Simulation summary

tetragonal CdP2 in I4_122 by DFT-r2SCAN => shear modulus (Hill average) 28.72 GPa, Young's modulus (Hill average) 73.01 GPa, elastic constant C11 64.76 GPa, elastic constant C12 45.85 GPa, elastic constant C13 37.71 GPa, elastic constant C33 116.0 GPa
cubic PdNi4Y in F-43m by DFT-r2SCAN => field gradient Vzz (Y) 0.00 ×10²¹ V/m², field gradient Vzz (Ni) 0.86 ×10²¹ V/m², field gradient's asymmetry (Ni) 0.00, quadrupole coupling size (Ni) 3.39 MHz, highest NQR line (Ni) 1.69 MHz, field gradient Vzz (Pd) 0.00 ×10²¹ V/m²